Calculated properties

Within r²SCAN, monoclinic lanthanum iridium fluoride (LaIrF$_{7}$) in P2$_{1}$/c is found to have a Pugh's ductility index (B/G) of 1.76, a speed of longitudinal sound waves of 3.53 km/s, a transverse elastic wave velocity v$_{t}$ of 2.01 km/s, an average speed of sound of 2.23 km/s, a Debye temperature (Θ$_{D}$) of 264 K and an amorphous limit of the lattice thermal conductivity of 0.66 W/(m K).